Computed values

With r²SCAN, we obtain for Ga2Se2S (space group Cc) a static dielectric constant of 10.